DFT results

TiPdSi in P-6m2 | DFT-PBEsol | orientationally averaged ρλ figure of merit: 15.58 10⁻¹⁶ Ω m² | basal-plane ρλ: 28.80 10⁻¹⁶ Ω m² | ρλ along the c-axis: 8.125 10⁻¹⁶ Ω m² | Hill-averaged Poisson ratio: 0.319 | longitudinal sound velocity vl (polycrystalline): 6.242 km s⁻¹ | isotropic aggregate VS: 3.220 km s⁻¹
MoZnSb in I4mm | DFT-PBEsol | orientationally averaged ρλ figure of merit: 13.36 10⁻¹⁶ Ω m² | basal-plane ρλ: 11.72 10⁻¹⁶ Ω m² | ρλ along the c-axis: 18.56 10⁻¹⁶ Ω m² | Hill-averaged Poisson ratio: 0.258 | longitudinal sound velocity vl (polycrystalline): 5.312 km s⁻¹ | isotropic aggregate VS: 3.035 km s⁻¹